PET-OMat-S (machine-learned potential) predicts that Sn<sub>3</sub>SiGe<sub>4</sub>C<sub>8</sub> [Fmm2] has a volume of the unit cell of 860.0 Å³, a number of formula units Z of 4 and a volume per atom of 13.44 Å³.
r2SCAN meta-GGA predicts that Ga3Si2As3 [R3m] has a volume of the conventional unit cell (hexagonal axes, 24 atoms) of 530.4 Å³ and a volume per atom of 22.10 Å³.
PET-MAD-S 1.6 (machine-learned potential) gives InAu<sub>3</sub>Sb [Pmmn] a unit-cell volume of 214.2 Å³ and a number of atoms in the cell of 10.
r2SCAN meta-GGA predicts that Zr<sub>3</sub>Ti<sub>2</sub>Si<sub>3</sub> [P6<sub>3</sub>/mcm] has a cell volume V (16 atoms) of 280.3 Å³ and a volume per atom of 17.52 Å³.
vdW-DF2 gives Sr<sub>2</sub>SeI<sub>2</sub> [P-3m1] a cell volume (Z = 1) of 209.6 Å³ and a volume per atom of 41.91 Å³.
r2SCAN meta-GGA predicts that Hf4Pt2In5 [P2/m] has a unit cell volume (11 atoms) of 231.1 Å³ and a volume per atom of 21.01 Å³.
DFT (PBEsol) gives AgCdC<sub>12</sub> [P6/mmm] a cell volume (14 atoms) of 201.0 Å³.
r2SCAN meta-GGA predicts that Cd2EuSb2 [P-3m1] has a cell volume V (5 atoms) of 149.6 Å³ and a volume per atom of 29.91 Å³.
PET-OMat-S (machine-learned potential) predicts that Ga2Al2N3As [P3m1] has a unit-cell volume of 107.8 Å³ and a number of atoms in the cell of 8.
rev-vdW-DF2 gives MgCN<sub>2</sub> [R-3m] a volume of the conventional unit cell (hexagonal axes, Z = 3) of 131.5 Å³.
r2SCAN+rVV10 gives Y<sub>4</sub>GeTe<sub>2</sub>S [P2/m] a volume of the conventional unit cell of 208.4 Å³, a number of atoms in the cell of 8 and a volume per atom of 26.05 Å³.
DFT (PBEsol) predicts that Ge [Pbam] has a cell volume (16 atoms) of 379.7 Å³.